First-principles data

Task: estimate the G0W0@r2SCAN result for MgO3Pd (space group R-3).
Answer: min. Eg^dir (G0W0, r2SCAN start) 3.32 eV and lowest direct bandgap relative to the fundamental bandgap (one-shot GW from r2SCAN) 0.08 eV